orthorhombic TaNb2Mo2 (Cmcm, #63)
functional: DFT (r2SCAN)
calculated band gap with spin-orbit coupling: 0.00 eV

monoclinic Ba2AcRhO6 (C2/m, #12)
functional: DFT (r2SCAN)
mean Bader basin volume (Ba): 23.9 Å³
mean Bader basin volume (Rh): 10.1 Å³
mean Bader basin volume (Ac): 20.1 Å³
mean Bader basin volume (O): 14.0 Å³

Ca6AsN2I3 (C2/m)
functional: r²SCAN+rVV10
distance to the next valence band: 0.00 eV

GdGa3(BO3)4 (R32)
functional: DFT (r2SCAN)
nearest neighbours (B–O): 1.37 Å
nearest neighbours (Ga–O): 1.93 Å
nearest neighbours (Gd–O): 2.35 Å

orthorhombic CrCu3 (Pmmn, #59), using the CrRh3 cell parameters
functional: DFT (PBEsol)
calculated band gap: 0.00 eV

monoclinic NiCo2IrSe8 (P2/m, #10)
functional: DFT (r2SCAN)
states at the Fermi level: 0.23 per eV per atom

monoclinic SiSeS (P2_1/c, #14)
functional: r²SCAN+D4
calculated band gap: 2.97 eV

monoclinic LaCuS2 (P2_1/c, #14), (0 0 1) facet, terminated by half a layer of S, with Cu beneath, from the bulk band edges
functional: hybrid DFT (HSE06)
surface ionization energy: 5.51 eV